DFT results

Compound & Symmetry & System & Method & Remark & Result \\
\hline
CuZn(110) on ThO$_2$(111) (fluorite type) & - & - & r2SCAN+rVV10 & this method failed a lab check: a work of adhesion's change between two substrates & reversible work per unit area to separate the interface into two free surfaces 0.75 J/m²; work of adhesion (capped at twice the metal surface energy) 0.75 J/m²; wetting angle θ 122 deg \\
LaPt & Cmcm, no. 63 & - & r2SCAN meta-GGA & - & TCR at room temperature 0.34 % per K; electrical resistivity at 77 K 4.0 μΩ·cm; ρ$_{wire}$ (8 nm, 300 K, best of three axes) 22 μΩ·cm; 300 K current-weighted mean free path of conduction electrons 6.5 nm; Drude relaxation time at room temperature 9.4 fs; κ$_{el}$ at room temperature from the Wiedemann–Franz relation 40 W/(m K) \\
Pd$_8$Al$_2$Sb & C2/m, no. 12 & - & r2SCAN meta-GGA & - & elastic tensor component C$_{11}$ 146 GPa; elastic tensor component C$_{12}$ 121 GPa; elastic tensor component C$_{13}$ 120 GPa; elastic tensor component C$_{22}$ 210 GPa; elastic tensor component C$_{23}$ 153 GPa; elastic tensor component C$_{33}$ 213 GPa \\
RhPd$_4$Ni$_4$(110) surface & I4/mmm, no. 139 & 11.2-Å-thick slab & r2SCAN meta-GGA & - & E$_{vac}$ − E$_F$ 4.84 eV \\
BaSF & C2/m, no. 12 & - & r2SCAN meta-GGA & - & K/G 2.05; P-wave velocity V$_P$ 4.15 km s⁻¹; shear-wave speed c$_s$ 2.25 km s⁻¹; mean sound velocity v$_m$ 2.51 km s⁻¹; characteristic Debye temperature Θ 264 K; theoretical minimum κ$_L$ 0.60 W/(m K) \\
Ga$_5$N$_2$As$_3$ & R3m, no. 160 & fixed Ga$_5$N$_2$P$_3$ cell & DFT (PBEsol) & without LO-TO splitting & highest optical phonon frequency at Γ 643 cm-1 \\
Rb2CdThS4 & P2/m & - & r2SCAN+rVV10 shifted to the HSE06 gap & - & direct absorption edge (α = 1 μm⁻¹) 3.48 eV; computed absorption edge offset above E$_g$ 0.62 eV; direct absorption edge (α = 10 μm⁻¹) 3.85 eV; coefficient of direct absorption for 589 nm light 0.00 per μm; ideal solar cell efficiency for a 0.5 μm thick absorber with direct absorption only 1.4 % \\
Cs$_3$SrBiZrTe$_3$ & P2$_1$, no. 4 & - & r2SCAN meta-GGA & - & B$_0$ 16 GPa \\
interface between ScSi and CdZnTe$_2$(110) & - & - & r2SCAN with HSE06 band edges & this method failed a lab check: a barrier's change between two contacts on one III–V crystal; this method failed a lab check: a barrier's change between two nitrides or other such compounds on Si or Ge & Schottky barrier height for electrons 0.42 eV; Schottky barrier height for holes 1.06 eV \\
Zr6AlSn2 & P-62m & 119Sn Mössbauer spectrum & r2SCAN meta-GGA & - & δ(Sn) relative to CaSnO$_3$ or SnO$_2$ 1.71 mm/s; quadrupole splitting ΔE$_Q$ of Sn -0.96 mm/s; EFG V$_{zz}$ (Sn) 11.6 ×10²¹ V/m²; (V$_{xx}$ − V$_{yy}$)/V$_{zz}$ at the Sn site 0.00 \\
1T-zirconium disulfide & - & Ta substitutional on Zr (Ta$_{\mathrm{Zr}}$) & HSE06 hybrid DFT & - & ZPL for capture of a valence-band hole (initial charge state 0) 1.41 eV; lattice relaxation energy for hole capture by the 0 charge state 0.28 eV; avg. phonon energy (h⁺ capture at q = 0) 38 meV; Huang–Rhys factor (lower bound) for hole capture in the 0 charge state 7.4; classical hole capture barrier from the configuration coordinate diagram (initial charge 0) 1.12 eV; PL peak position for radiative hole capture by the 0 charge state 1.12 eV \\
InF4 & C2/m & - & r2SCAN+rVV10 & - & K/G 2.81; P-wave velocity V$_P$ 2.79 km s⁻¹; shear-wave speed c$_s$ 1.37 km s⁻¹; mean sound velocity v$_m$ 1.54 km s⁻¹; characteristic Debye temperature Θ 183 K; theoretical minimum κ$_L$ 0.49 W/(m K) \\